Simulation summary

r2SCAN run on monoclinic KSe₈V₅ (space group Cm, no. 8) finished: V/N = 21.4 A^3/atom